Simulation summary

Q: What does r2SCAN give for SrZnOS (space group Cmcm)?
A: The electron density of states mass is 0.61 m_e, the effective density of conduction states at 300 K is 1.2e+19 per cm³, the distance to the next conduction band is 0.84 eV, the hole mass is 0.80 m_e, the hole density of states mass is 0.93 m_e and the effective density of valence states at 300 K is 2.3e+19 per cm³.

Task: estimate the r2SCAN+rVV10 result for FrCu2ICl2 (space group P21/m).
Answer: electron density of states mass 0.36 m_e, effective density of conduction states at 300 K 5.3e+18 per cm³, distance to the next conduction band 1.05 eV, hole mass 3.3 m_e, hole density of states mass 3.9 m_e and effective density of valence states at 300 K 1.9e+20 per cm³

Task: estimate the r2SCAN result for BaHo2PdO5 (space group P4/mbm).
Answer: electron density of states mass 8.6 m_e, effective density of conduction states at 300 K 6.4e+20 per cm³, distance to the next conduction band 0.00 eV, hole mass 2.9 m_e, hole density of states mass 4.6 m_e and effective density of valence states at 300 K 2.5e+20 per cm³

Task: estimate the r2SCAN+U result for CsRb2U2O7 (space group Cmcm).
Answer: electron density of states mass 31 m_e, effective density of conduction states at 300 K 4.3e+21 per cm³, distance to the next conduction band of its spin 0.00 eV, distance to the conduction bottom of the other spin 0.03 eV, hole density of states mass 29 m_e and effective density of valence states at 300 K 3.9e+21 per cm³

Task: estimate the r2SCAN result for InF<sub>3</sub> (space group Pm-3m, No. 221).
Answer: electron density of states mass 0.44 m_e, effective density of conduction states at 300 K 7.2e+18 per cm³, hole mass 3.3 m_e, hole density of states mass 21 m_e, effective density of valence states at 300 K 2.5e+21 per cm³ and distance to the next valence band 0.00 eV

Q: What does r2SCAN+U give for LiGaV<sub>4</sub>O<sub>8</sub> (space group I-4, No. 82)?
A: The electron density of states mass is 15 m_e, the effective density of conduction states at 300 K is 1.5e+21 per cm³, the distance to the next conduction band of its spin is 0.00 eV, the hole mass is 5.2 m_e, the hole density of states mass is 6.6 m_e and the effective density of valence states at 300 K is 4.2e+20 per cm³.

Task: estimate the r2SCAN+U result for VP<sub>2</sub>O<sub>7</sub> (space group P2<sub>1</sub>/c, No. 14).
Answer: electron density of states mass 16 m_e, effective density of conduction states at 300 K 1.6e+21 per cm³, distance to the next conduction band of its spin 0.00 eV, hole mass 9.5 m_e, hole density of states mass 17 m_e and effective density of valence states at 300 K 1.8e+21 per cm³

Task: estimate the r2SCAN+U result for CeMoO<sub>4</sub>Br (space group Pc, No. 7).
Answer: electron density of states mass 6.9 m_e, effective density of conduction states at 300 K 4.5e+20 per cm³, distance to the next conduction band of its spin 0.01 eV, distance to the conduction bottom of the other spin 0.00 eV, hole density of states mass 17 m_e and effective density of valence states at 300 K 1.7e+21 per cm³

Task: estimate the r2SCAN result for FeSeS (space group P2/m, No. 10).
Answer: electron density of states mass 5.0 m_e, effective density of conduction states at 300 K 2.8e+20 per cm³, distance to the next conduction band 0.12 eV, hole mass 0.89 m_e, hole density of states mass 1.4 m_e and effective density of valence states at 300 K 4.1e+19 per cm³

Task: estimate the r2SCAN+rVV10 result for C10H14B2Cl4N2O4Pd (space group P-1).
Answer: electron density of states mass 1.9 m_e, effective density of conduction states at 300 K 6.4e+19 per cm³, distance to the next conduction band 0.64 eV, hole mass 13 m_e, hole density of states mass 13 m_e and effective density of valence states at 300 K 1.2e+21 per cm³

Q: What does r2SCAN+rVV10 give for K2MnZr2Te6 (space group C2/m)?
A: The electron density of states mass is 3.6 m_e, the effective density of conduction states at 300 K is 1.7e+20 per cm³, the distance to the next conduction band of its spin is 0.01 eV, the hole mass is 0.69 m_e, the hole density of states mass is 2.0 m_e and the effective density of valence states at 300 K is 7.1e+19 per cm³.

Q: What does r2SCAN+rVV10 give for C<sub>6</sub>H<sub>5</sub>N<sub>3</sub>OS (space group P2<sub>1</sub>, No. 4)?
A: The electron density of states mass is 12 m_e, the effective density of conduction states at 300 K is 1.1e+21 per cm³, the distance to the next conduction band is 0.03 eV, the hole mass is 10 m_e, the hole density of states mass is 12 m_e and the effective density of valence states at 300 K is 1e+21 per cm³.

Task: estimate the r2SCAN+rVV10 result for Rb<sub>2</sub>KZnCl<sub>5</sub> (space group I4/mcm, No. 140).
Answer: electron density of states mass 0.45 m_e, effective density of conduction states at 300 K 7.6e+18 per cm³, distance to the next conduction band 1.38 eV, hole mass 6.9 m_e, hole density of states mass 14 m_e and effective density of valence states at 300 K 1.3e+21 per cm³

Task: estimate the r2SCAN+rVV10 result for CuInHfTe3 (space group Cmcm).
Answer: electron density of states mass 0.87 m_e, effective density of conduction states at 300 K 2e+19 per cm³, distance to the next conduction band 0.00 eV, hole mass 0.29 m_e, hole density of states mass 0.59 m_e and effective density of valence states at 300 K 1.1e+19 per cm³

Task: estimate the r2SCAN result for Pb5Ge3O11 (space group P-6).
Answer: electron density of states mass 7.4 m_e, effective density of conduction states at 300 K 5.1e+20 per cm³, distance to the next conduction band 0.20 eV, hole mass 14 m_e, hole density of states mass 5.7 m_e and effective density of valence states at 300 K 3.5e+20 per cm³

Task: estimate the r2SCAN+U result for Ba2BiFeO5 (space group Cmc21).
Answer: electron density of states mass 11 m_e, effective density of conduction states at 300 K 9.1e+20 per cm³, distance to the next conduction band of its spin 0.00 eV, hole mass 5.6 m_e, hole density of states mass 7.0 m_e and effective density of valence states at 300 K 4.6e+20 per cm³

Task: estimate the r2SCAN result for K<sub>2</sub>SmMoO<sub>4</sub>(PO<sub>4</sub>) (space group Ibca, No. 73).
Answer: electron density of states mass 6.1 m_e, effective density of conduction states at 300 K 3.8e+20 per cm³, distance to the next conduction band 0.00 eV, hole mass 4.2 m_e, hole density of states mass 5.5 m_e and effective density of valence states at 300 K 3.2e+20 per cm³

Q: What does r2SCAN+rVV10 give for C<sub>7</sub>H<sub>6</sub>O<sub>4</sub>N<sub>3</sub>S<sub>2</sub>Cl (space group P1, No. 1)?
A: The electron density of states mass is 7.9 m_e, the effective density of conduction states at 300 K is 5.6e+20 per cm³, the distance to the next conduction band is 0.22 eV, the hole mass is 9.7 m_e, the hole density of states mass is 13 m_e and the effective density of valence states at 300 K is 1.1e+21 per cm³.

Q: What does r2SCAN+rVV10 give for C<sub>8</sub>H<sub>5</sub>BrO<sub>3</sub> (space group P2<sub>1</sub>/c, No. 14)?
A: The electron density of states mass is 7.2 m_e, the effective density of conduction states at 300 K is 4.8e+20 per cm³, the distance to the next conduction band is 0.00 eV, the hole mass is 8.8 m_e, the hole density of states mass is 8.4 m_e and the effective density of valence states at 300 K is 6.1e+20 per cm³.

Q: What does r2SCAN+rVV10 give for C<sub>9</sub>H<sub>6</sub>BrNO<sub>2</sub> (space group P2<sub>1</sub>/c, No. 14)?
A: The electron density of states mass is 9.6 m_e, the effective density of conduction states at 300 K is 7.5e+20 per cm³, the distance to the next conduction band is 0.00 eV, the hole mass is 8.5 m_e, the hole density of states mass is 8.7 m_e and the effective density of valence states at 300 K is 6.4e+20 per cm³.

Task: estimate the r2SCAN result for Nd<sub>2</sub>O<sub>3</sub> (space group Ia-3, No. 206).
Answer: electron density of states mass 0.55 m_e, effective density of conduction states at 300 K 1e+19 per cm³, distance to the next conduction band 0.44 eV, hole mass 6.6 m_e, hole density of states mass 15 m_e and effective density of valence states at 300 K 1.5e+21 per cm³

Q: What does r2SCAN+rVV10 give for CsNaCdSe<sub>2</sub> (space group I-4m2, No. 119)?
A: The electron density of states mass is 0.22 m_e, the effective density of conduction states at 300 K is 2.7e+18 per cm³, the distance to the next conduction band is 1.73 eV, the hole mass is 1.1 m_e, the hole density of states mass is 1.6 m_e and the effective density of valence states at 300 K is 5.2e+19 per cm³.

Q: What does r2SCAN+rVV10 give for C<sub>38</sub>H<sub>32</sub>As<sub>2</sub> (space group C2, No. 5)?
A: The electron density of states mass is 8.3 m_e, the effective density of conduction states at 300 K is 5.9e+20 per cm³, the distance to the next conduction band is 0.00 eV, the hole mass is 24 m_e, the hole density of states mass is 8.1 m_e and the effective density of valence states at 300 K is 5.8e+20 per cm³.

Q: What does r2SCAN+rVV10 give for K<sub>4</sub>AuBr<sub>2</sub>Cl (space group P2/m, No. 10)?
A: The electron density of states mass is 1.0 m_e, the effective density of conduction states at 300 K is 2.6e+19 per cm³, the distance to the next conduction band is 1.03 eV, the hole mass is 2.5 m_e, the hole density of states mass is 4.4 m_e and the effective density of valence states at 300 K is 2.4e+20 per cm³.

Task: estimate the r2SCAN result for GaZrF5 (space group P21/c).
Answer: electron density of states mass 4.5 m_e, effective density of conduction states at 300 K 2.4e+20 per cm³, distance to the next conduction band 0.14 eV, hole mass 11 m_e, hole density of states mass 14 m_e and effective density of valence states at 300 K 1.3e+21 per cm³

Task: estimate the r2SCAN result for LaTiS3 (space group Pnma).
Answer: electron density of states mass 1.2 m_e, effective density of conduction states at 300 K 3.3e+19 per cm³, distance to the next conduction band of its spin 0.00 eV, hole mass 8.6 m_e, hole density of states mass 6.9 m_e and effective density of valence states at 300 K 4.5e+20 per cm³

Q: What does r2SCAN+rVV10 give for C<sub>11</sub>H<sub>7</sub>O<sub>3</sub>Re (space group P-1, No. 2)?
A: The electron density of states mass is 6.4 m_e, the effective density of conduction states at 300 K is 4.1e+20 per cm³, the distance to the next conduction band is 0.08 eV, the hole mass is 6.4 m_e, the hole density of states mass is 9.0 m_e and the effective density of valence states at 300 K is 6.8e+20 per cm³.

Q: What does r2SCAN+U give for Na<sub>2</sub>LiCrF<sub>6</sub> (space group P2<sub>1</sub>/c, No. 14)?
A: The electron density of states mass is 12 m_e, the effective density of conduction states at 300 K is 1e+21 per cm³, the distance to the next conduction band of its spin is 0.00 eV, the distance to the conduction bottom of the other spin is 0.77 eV, the hole mass is 11 m_e and the hole density of states mass is 8.1 m_e.

Task: estimate the r2SCAN+U result for spiroffite (Mn<sub>2</sub>Te<sub>3</sub>O<sub>8</sub>).
Answer: electron density of states mass 4.2 m_e, effective density of conduction states at 300 K 2.1e+20 per cm³, distance to the next conduction band of its spin 0.00 eV, hole mass 12 m_e, hole density of states mass 9.9 m_e and effective density of valence states at 300 K 7.8e+20 per cm³

Q: What does r2SCAN+rVV10 give for 6H-CdI2 (space group P3m1)?
A: The electron density of states mass is 1.3 m_e, the effective density of conduction states at 300 K is 3.7e+19 per cm³, the distance to the next conduction band is 0.06 eV, the hole mass is 1.4 m_e, the hole density of states mass is 5.2 m_e and the effective density of valence states at 300 K is 3e+20 per cm³.

Task: estimate the r2SCAN+rVV10 result for C<sub>14</sub>H<sub>12</sub>N<sub>2</sub>O<sub>3</sub> (space group Cc, No. 9).
Answer: electron density of states mass 7.3 m_e, effective density of conduction states at 300 K 4.9e+20 per cm³, distance to the next conduction band 0.00 eV, hole mass 4.1 m_e, hole density of states mass 12 m_e and effective density of valence states at 300 K 1.1e+21 per cm³

Q: What does r2SCAN+U give for Mn<sub>5</sub>Sb(PO<sub>4</sub>)<sub>6</sub> (space group P1, No. 1)?
A: The electron density of states mass is 4.1 m_e, the effective density of conduction states at 300 K is 2.1e+20 per cm³, the distance to the next conduction band of its spin is 0.47 eV, the distance to the conduction bottom of the other spin is 0.03 eV, the hole mass is 3.0 m_e and the hole density of states mass is 2.0 m_e.